DFT results

When Mo4GaAlC2 in P-6m2 is calculated with r2SCAN meta-GGA, the mass per unit volume is 7.92 g/cm^3, the energy relative to competing phases is 58 meV/atom, the cohesive energy is 5.67 eV atom⁻¹ and the density of states at the Fermi level is 0.54 per eV per atom.
When Ga4SiGe3O14 in R-3m is calculated with WC (remark: doubtful: it includes the strain energy of another functional's geometry), the E_f is -1.76 eV atom⁻¹.
We ran r2SCAN+rVV10 with HSE06 band edges on a Li(Zn) center in Zn4TeSe3 in R3m (site 3a at 0 0 0.75) and found that its charge-state transition level (0/−1) referenced to the VBM is 0.08 eV and its charge-state transition level (0/−1) under the CBM is 1.44 eV.
We ran r2SCAN+SOC on a neutral Zr(Al) center in Zr4GaAl in P4/mcc (24-atom cell, from the pure elements) and found that its energy of formation is 1.75 eV.
When Ba5Ga3Al2Sn in P-6m2 is calculated with r2SCAN meta-GGA, the modulus of the aluminum nuclear quadrupole coupling e²Qq/h is 3.13 MHz, the highest NQR transition frequency for Al is 0.938 MHz, the electric field gradient (EFG) V_zz at tin nuclei is -1.32 ×10²¹ V/m² and the EFG asymmetry parameter η at the Sn site is 0.00.
We ran HSE06 hybrid DFT on Te on Sb's site in GeSb4S7 in P21/m (site 2e at 0.42 0.25 0.88) and found that its charge-state transition level (+1/−1) referenced to the VBM is 1.22 eV and its charge-state transition level (+1/−1) under the CBM is 0.41 eV.
When perovskite CaHfO3 is calculated with r2SCAN meta-GGA, the optical dielectric constant is 4.09, the ionic part of the relative permittivity is 25.5, the index of refraction (n) is 2.02, the birefringence is 0.017, the sub-bandgap reflectance is 0.114 and the electronic part of the polarisability (α_el) is 7.68 Å³ per formula unit.
When MgCd2ZnO4 in Cm is calculated with r2SCANh, the calculated maximum bandgap in the neighbourhood of the Fermi energy is 1.735 eV and the calculated energy separation between the highest filled and lowest empty states is 1.735 eV.
We ran DFT (PBEsol) on a neutral V(N) center (next to 1 Ti and 5 Zr) in Zr3TiN4 in I4/mmm (32-atom cell) and found that its DOS near E_F (about ±0.4 eV) is 0.387 states/eV per atom.
We ran r2SCAN meta-GGA on BaSrPtAg in F-43m and found that its electronic DOS at the Fermi energy is 0.55 per eV per atom.
When Ni2FeV3(PO4)6 in P1 is calculated with r2SCAN+U, the shear modulus is 58.1 GPa, the elastic modulus (E) is 154 GPa, the lateral contraction ratio ν is 0.33, the mass per unit volume is 3.50 g/cm^3, the bulk modulus of elasticity is 148 GPa and the universal anisotropy index A^U is 0.36.
We ran r2SCAN+rVV10 on FrAmCl3 in I4/mcm and found that its site-projected magnetic moment of Am is 6.50 μB.
We ran r2SCAN meta-GGA on ScMn4Si2 in P42/mnm and found that its per-atom electron population of the occupied Sc(3d) states is 1.9, its barycentre of the filled part of the Sc 3d band referenced to the Fermi energy is -1.93 eV, its per-atom electron population of the occupied Mn(3d) states is 5.8, its barycentre of the filled part of the Mn 3d band referenced to the Fermi energy is -2.70 eV, its per-atom electron population of the occupied Si(3p) states is 3.4 and its barycentre of the filled part of the Si 3p band referenced to the Fermi energy is -3.37 eV.
We ran r2SCAN meta-GGA on CaC6 in P63/mmc and found that its average Bader charge of Ca is 1.36 e and its average Bader charge of C is -0.23 e.
When TaTiNb4Si4 in P4/m (+1% biaxial strain in the (001) plane, other dimensions held) is calculated with HSE03, the DOS near E_F (about ±0.2 eV) is 0.445 states/eV per atom, the ΔE vs. the undeformed cell is 4.904 meV/atom and the mean in-plane normal stress in the tension-positive convention is 4.852 GPa.
When ScZrGe4 in Amm2 is calculated with r2SCAN meta-GGA, the elastic constant C11 is 219 GPa, the elastic constant C12 is 71.3 GPa, the elastic constant C13 is 56.8 GPa, the elastic constant C22 is 188 GPa, the elastic constant C23 is 57.9 GPa and the elastic constant C33 is 137 GPa.
We ran r2SCAN+rVV10 on rhombohedral Sr2NBr(0001) on a tetragonal NbO2(101) substrate and found that its work of separation W_sep is 0.656 J/m2, its shortest nearest-neighbour distance across the interface is 2.71 Å and its interface dipole potential is 0.569 eV.
We ran DFT (PBEsol) on KMg2InSe2S2 in Fmm2 and found that its θ_D^el is 195.8 K.
We ran r2SCAN+rVV10 on bilayer Ta2PtSe7 (remark: this method failed a lab check: work of separation) and found that its ideal work of separation is 0.342 J/m2.
When a Sn(i) center in β-SnS is calculated with r2SCAN+rVV10 with HSE06 band edges (remark: further charges may be stable; By its imaginary polar vibration the perfect crystal would distort at 0 K, and these numbers are for the undistorted form), the charge-state transition level (+2/+1) referenced to the VBM is 0.56 eV, the charge-state transition level (+2/+1) under the CBM is 0.00 eV, the charge-state transition level (+1/0) referenced to the VBM is 0.56 eV and the charge-state transition level (+1/0) under the CBM is 0.00 eV.
When CsMnPO3F3 in C222_1 is calculated with r2SCAN+U shifted to the HSE06 gap, the long-wavelength index of refraction is 1.59, the optical dielectric constant is 2.54, the index of refraction at 589 nm is 1.62, the long-wavelength birefringence is 0.051, the 589 nm birefringence is 0.049 and the Abbe value is 25.
When amorphous Ti44Si33Ta23 oxide is calculated with r2SCAN meta-GGA (remark: a learned potential made the glass), the static k value is 11.987.
We ran MACE-MPA-0 (machine-learned potential) on Hf3SnSe8 in P2 and found that its average volume per atom is 25.6 Å³ per atom.
We ran HSE06 hybrid DFT on BaCo2Sn2 in I4/mmm (on the lattice of BaIr2Sn2) and found that its calculated energy gap is 0.00 eV.
We ran r2SCAN meta-GGA on AgSiP in R3m and found that its largest component of the Pockels tensor is 0.72 pm/V, its max. electro-optic FOM (n³r) is 26.9 pm/V and its largest electro-optic n³r normalised to the permittivity along the field is 2.36 pm/V.
When ZnMnGe2O6 in P2_1/c is calculated with r2SCAN+U, the electric field gradient (EFG) V_zz at zinc nuclei is -8.98 ×10²¹ V/m², the EFG asymmetry parameter η at the Zn site is 0.28, the modulus of the zinc nuclear quadrupole coupling e²Qq/h is 26.5 MHz, the highest NQR transition frequency for Zn is 7.83 MHz, the electric field gradient (EFG) V_zz at manganese nuclei is 2.01 ×10²¹ V/m² and the EFG asymmetry parameter η at the Mn site is 0.80.
We ran r2SCAN meta-GGA on Hf3Ru3Ge2Si in P-62m and found that its unscreened intraband plasma energy is 4.01 eV, its lowest unscreened intraband plasma energy over electric-field directions is 1.84 eV, its lowest plasmon energy is 19.99 eV, its opaque-surface solar absorptance α_sol is 46 %, its visible light transmittance of a 10 nm film is 20 % and its width of the energy range where the principal components of Re ε differ in sign is 0.96 eV.
When Pb2ZnNpS5 in Cmc2_1 is calculated with r2SCAN meta-GGA, the hull distance is 33 meV/atom, the cohesive energy is 4.03 eV atom⁻¹, the mass per unit volume is 6.67 g/cm^3 and the heat of formation with spin-orbit effects included is -1.049 eV atom⁻¹.
When non-crystalline Hf0.51La0.29Sc0.2O1.298N0.305 is calculated with r2SCAN+rVV10 (remark: a learned potential made the glass), the specific heat capacity in the harmonic approximation at 100 K is 0.137 kJ/(kg K), the specific heat capacity in the harmonic approximation at 150 K is 0.200 kJ/(kg K), the specific heat capacity in the harmonic approximation at 200 K is 0.248 kJ/(kg K), the specific heat capacity in the harmonic approximation at 250 K is 0.283 kJ/(kg K), the specific heat capacity in the harmonic approximation at 300 K is 0.308 kJ/(kg K) and the specific heat capacity in the harmonic approximation at 400 K is 0.339 kJ/(kg K).
When a Li(Ca) center in CaCrO4 in I4_1/amd (in the growth that favours it most) is calculated with r2SCAN with HSE06 band edges (remark: further charges may be stable), the E_f(q = +1, E_F = E_VBM) is 3.40 eV, the E_f(q = 0, E_F = E_VBM) is 2.67 eV and the E_f(q = -1, E_F = E_VBM) is 3.91 eV.
When C on Ti's site in amorphous TiO2 is calculated with HSE06 hybrid DFT (remark: this method failed its lab check; a learned potential made the glass; the carrier often lies away from the defect), the standard deviation of the (+1/0) trap level above E_V among sites is 0.24 eV, the standard deviation of the (0/-1) trap level above E_V among sites is 0.20 eV and the standard deviation of the (-1/-2) trap level above E_V among sites is 0.08 eV.
We ran HSE06 hybrid DFT on a F(O) center in Sr4CaO5 in I4/m (site 2b at 0 0 0.5) (remark: further charges may be stable) and found that its charge-state transition level (+1/0) referenced to the VBM is 4.87 eV and its charge-state transition level (+1/0) under the CBM is 0.02 eV.